DFT-r2SCAN run on lead zirconate (I4/mcm, no. 140) (remark: has imaginary modes; without LO-TO splitting) finished: maximum zone-center phonon frequency (no LO-TO splitting) = 790 cm⁻¹